DFT results

Compound & Space group & Theory & Result \\
\hline
Al2In3N4Sb & Imm2 & PET-OMat-S (machine-learned potential) & unit-cell volume 361.1 Å³; number of atoms in the cell 20 \\
epsilon-InSe & - & PET-OMAD-S+D3(BJ) (machine-learned potential) & unit-cell volume (Z = 4) 218.6 Å³ \\